DFT results

BaRaPdO3 in C2/c, monoclinic
functional: r2SCAN+rVV10
cell volume: 430.1 Å³
number of formula units Z: 4
volume per atom: 17.92 Å³

La2Au4Zn2AlGa in C222, orthorhombic
functional: HSE06
cell volume (20 atoms): 424.4 Å³

La3Tl3S3TeSe2 in Cm
functional: r2SCAN0
cell volume: 766.4 Å³
number of atoms in the cell: 24

Ir3S4 in C2/m
functional: r²SCAN
cell volume (Z = 6): 676.2 Å³

Ti7Rh in Immm, orthorhombic
functional: r²SCAN
cell volume: 264.3 Å³
number of atoms in the cell: 16

Mg4Al11Ge4BN20 in P1, triclinic
functional: r²SCAN
cell volume: 425.2 Å³
number of atoms in the cell: 40

Na3Si17 in Fd-3m, cubic
functional: LDA
cell volume: 3107 Å³
number of atoms in the cell: 160
volume per atom: 19.42 Å³

HfTa2Ni2Si3 in Cmcm, orthorhombic
functional: PBE
cell volume: 461.4 Å³
number of formula units Z: 4

BaNiRhP2 in I-4m2, tetragonal
functional: LDA
cell volume (10 atoms): 181.4 Å³
volume per atom: 18.14 Å³

CdVO3 in P21/c, monoclinic
functional: r2SCAN+U
cell volume: 212.8 Å³
number of atoms in the cell: 20

B5N2P2As in Cm, monoclinic
functional: HSE06
cell volume (Z = 2): 188.3 Å³

Rb3Lu2(AsO4)3 in C2, monoclinic
functional: r²SCAN
cell volume (80 atoms): 1223 Å³

In2AlP2As in P3m1, trigonal
functional: PBEsol
cell volume: 147.0 Å³
number of atoms in the cell: 6

PbAlF7 in Imma, orthorhombic
functional: r²SCAN
cell volume (Z = 4): 545.4 Å³
volume per atom: 15.15 Å³

TiTaAl2 in P3m1
functional: EAM (force field)
remark: doubtful: it relaxed to a cell whose proportions differ from the given one's by over 8%
cell volume (12 atoms): 210.5 Å³

A15 Cr3Pt
functional: r2SCAN+SOC
cell volume: 99.57 Å³
number of formula units Z: 2